Simulation summary

crystal  symmetry  theory  calculated direct bandgap E$_g$,dir (G0W0 with SOC) [eV]  calculated G₀W₀+SOC gap difference E$_g$(direct) − E$_g$(fundamental) [eV]
tetragonal TlLaF$_4$  P4/mmm  G0W0@r²SCAN (with r²SCAN's spin-orbit coupling added)  6.88  0.32
rhombohedral CsRhTe$_2$  R-3m  G0W0@r²SCAN (with r²SCAN's spin-orbit coupling added)  1.24  0.10